| compound | space group | system | functional | result |
|---|---|---|---|---|
| S1 Se2 Y2 | #71 | temp. 300 K | r2SCAN+rVV10 | third-order anharmonic force in classically sampled thermal configurations as a percent of the harmonic force 18; percentage share of four-phonon interactions in the scattering of heat-conducting phonons 7; coherence contribution to lattice thermal conductivity in percent 2 |
| Mn1 O12 V4 | #5 | temp. 300 K | r2SCAN+U | third-order anharmonic force in classically sampled thermal configurations as a percent of the harmonic force 15 |
| GdTa7O19 | P-6c2 | at 300 K | DFT-r2SCAN | third-order anharmonic force in classically sampled thermal configurations as a percent of the harmonic force 12; percentage share of four-phonon interactions in the scattering of heat-conducting phonons 16; coherence contribution to lattice thermal conductivity in percent 31 |
| GaF3 | Cmcm | at 600 K | DFT-r2SCAN | third-order anharmonic force in classically sampled thermal configurations as a percent of the harmonic force 25; percentage share of four-phonon interactions in the scattering of heat-conducting phonons 15; coherence contribution to lattice thermal conductivity in percent 25 |
| berthierite (FeSb$_{2}$S$_{4}$) | #62 | temp. 300 K | DFT-r2SCAN | third-order anharmonic force in classically sampled thermal configurations as a percent of the harmonic force 19; percentage share of four-phonon interactions in the scattering of heat-conducting phonons 10; coherence contribution to lattice thermal conductivity in percent 17 |
| As1 Cu1 In2 Te2 | #119 | temp. 600 K | r2SCAN+rVV10 | third-order anharmonic force in classically sampled thermal configurations as a percent of the harmonic force 29; percentage share of four-phonon interactions in the scattering of heat-conducting phonons 28; coherence contribution to lattice thermal conductivity in percent 3 |
| Bi1 Mg1 Sb1 Sr2 | #36 | temp. 600 K | r2SCAN+rVV10 | third-order anharmonic force in classically sampled thermal configurations as a percent of the harmonic force 27; percentage share of four-phonon interactions in the scattering of heat-conducting phonons 11; coherence contribution to lattice thermal conductivity in percent 11 |
| α-MnMoO4-type CrVO$_{4}$ | - | temp. 300 K | r2SCAN+U | third-order anharmonic force in classically sampled thermal configurations as a percent of the harmonic force 14; percentage share of four-phonon interactions in the scattering of heat-conducting phonons 13; coherence contribution to lattice thermal conductivity in percent 6 |
| BaSc2(P2O7)2 | P-1 | at 600 K | DFT-r2SCAN | third-order anharmonic force in classically sampled thermal configurations as a percent of the harmonic force 18; percentage share of four-phonon interactions in the scattering of heat-conducting phonons 18; coherence contribution to lattice thermal conductivity in percent 33 |
| As2 O7 Zr1 | #15 | temp. 300 K | DFT-r2SCAN | third-order anharmonic force in classically sampled thermal configurations as a percent of the harmonic force 15; percentage share of four-phonon interactions in the scattering of heat-conducting phonons 17; coherence contribution to lattice thermal conductivity in percent 8 |
| Al1 Fe1 O5 P1 | #14 | temp. 600 K | r2SCAN+U | third-order anharmonic force in classically sampled thermal configurations as a percent of the harmonic force 19; percentage share of four-phonon interactions in the scattering of heat-conducting phonons 19; coherence contribution to lattice thermal conductivity in percent 20 |
| B2 Li3 O6 Sc1 | #14 | temp. 600 K | DFT-r2SCAN | third-order anharmonic force in classically sampled thermal configurations as a percent of the harmonic force 20; percentage share of four-phonon interactions in the scattering of heat-conducting phonons 18; coherence contribution to lattice thermal conductivity in percent 29 |
| Al1 Bi1 O6 Sr3 | #14 | temp. 600 K | DFT-r2SCAN | third-order anharmonic force in classically sampled thermal configurations as a percent of the harmonic force 23; percentage share of four-phonon interactions in the scattering of heat-conducting phonons 9; coherence contribution to lattice thermal conductivity in percent 28 |
| Ca2 N1 Nb1 O3 | #36 | temp. 600 K | DFT-r2SCAN | third-order anharmonic force in classically sampled thermal configurations as a percent of the harmonic force 20; percentage share of four-phonon interactions in the scattering of heat-conducting phonons 7; coherence contribution to lattice thermal conductivity in percent 16 |
| Cu2CrS4 | I-42m | at 300 K | r2SCAN+rVV10 | third-order anharmonic force in classically sampled thermal configurations as a percent of the harmonic force 17; percentage share of four-phonon interactions in the scattering of heat-conducting phonons 9; coherence contribution to lattice thermal conductivity in percent 2 |
| Cu2Al2TeSe3 | C2 | at 600 K | DFT-r2SCAN | third-order anharmonic force in classically sampled thermal configurations as a percent of the harmonic force 28; percentage share of four-phonon interactions in the scattering of heat-conducting phonons 23; coherence contribution to lattice thermal conductivity in percent 6 |